Calculated properties

Compound, Symmetry, System, Functional, Remark, Effective mass of electrons [m_0], measured
triclinic C14H14N4O6, "P-1, #2", 1.5 GPa, TM, doubtful, 3.65, -
orthorhombic Au3NbS2Se2, "Cmm2, #35", -, vdW-DF-C09, -, 0.23, -
tetragonal TlMnBrCl2, "P4/mmm, #123", -, r²SCAN+U+rVV10, -, 0.39, -
rhombohedral Nd6TcO12, "R-3, #148", -, r2SCAN, -, 7.60, -
monoclinic C4H8N2O3, "P21, #4", 2 GPa, rVV10, -, 3.41, -
β-technetium trichloride, -, -, r²SCAN+rVV10, -, 2.70, -
hexagonal krypton, "P63/mmc, #194", 1 GPa, TASK, -, 0.47, "Kr (solid, Fm-3m) at ambient pressure: electron mass 0.5 m_e (from Wannier series of methyl iodide impurity, impurity absorption spectra)"
YOI, R-3m, -, MS-B86bl, -, 1.24, -
β-Ca2(SO4)2·H2O, -, -, r2SCAN, -, 0.64, -
C12H16NiO2S8, P-1, at 2 GPa, rVV10, doubtful, 2.09, -
monoclinic C5H7N3O2S, "P21/c, #14", -, r²SCAN+rVV10, -, 7.50, -
orthorhombic SrPb2Se3, "Immm, #71", -, r²SCAN+rVV10, -, 0.25, -